formula	space group	system	functional	remark	energy of formation [eV/atom]
tetragonal manganese rhodium zinc boride (Mn2Rh5ZnB2)	P4/mbm	-	r2SCAN	-	-0.54
orthorhombic SrGeSn2O6	Imm2	-	r2SCAN	-	-1.95
Ir3Rh3Pt2Al8	Fmm2	Fmm2 order with 71% unlike pairs	MS1	doubtful: it includes the strain energy of another functional's geometry	-1.09
hexagonal chromium germanide (CrGe2)	P6_222	-	LAK	doubtful: it includes the strain energy of another functional's geometry	0.42
triclinic silver ruthenium oxide (Ag4RuO5)	P-1	-	r2SCAN	-	-0.45
trigonal Ca-La-In compound CaLa2In3	P-3m1	-	r2SCAN	-	-0.62
Ca2ZrSi4O12	P21/m	-	r2SCAN	-	-3.27
MgCuN	P42/mmc	-	PBEsol	-	-0.33
orthorhombic strontium calcium tungsten nitride (SrCa2WN4)	Pmn2_1	-	HSE06	-	-1.07
monoclinic Mg2Ge2As3P	C2	-	PET-OMAD-S (machine-learned potential)	-	-0.25
monoclinic TaSiC2	Cm	-	r2SCAN	-	-0.07
tetragonal Zr-Co-Ni compound Zr4CoNi	I422	-	mBEEF	-	-0.30